First-principles data

* Y₂OBr₂ [C2/m]: r2SCAN+rVV10 unit cell volume (Z = 4) 507.8 Å³
* Bi₄Pt₂RbCs₃ [Amm2]: hybrid DFT (HSE06) cell volume 829.0 Å³, number of formula units Z 2
* In₂CdLi [P4/mmm]: DFT (r2SCAN) volume of the unit cell (Z = 1) 87.00 Å³
* LaN₂ [C2/c]: r2SCAN+SOC volume of the conventional unit cell (Z = 4) 175.8 Å³
* GaAgP₂Se₆ [Pbca]: r2SCAN+rVV10 unit cell volume (Z = 8) 2053 Å³, volume per atom 25.66 Å³
* RuMo₂ [I4/mmm]: BEEF-vdW conventional cell volume (Z = 2) 92.74 Å³
* SnSi₂O₆ [C2]: SevenNet-0 (machine-learned potential) volume of the unit cell (Z = 2) 270.0 Å³
* Ga₂Gd₆CO [Fm3̄m]: MACE-MPA-0 (machine-learned potential) volume of the conventional unit cell 909.4 Å³, number of atoms in the cell 40
* Al₂GaPAs₂ [P3m1]: CHGNet 0.3.0+D3(BJ) (machine-learned potential) conventional cell volume (6 atoms) 129.8 Å³, volume per atom 21.63 Å³
* Au₂La₃Si₄ [C2/m]: DFT (r2SCAN) cell volume 411.6 Å³, number of formula units Z 2
* GaAlPAs [Pmm2]: PET-OMAD-S (machine-learned potential) conventional cell volume 86.05 Å³, number of formula units Z 1, volume per atom 21.51 Å³
* CaMg [Pm3̄m]: DFT-PBEsol unit cell volume 60.56 Å³, number of atoms in the cell 2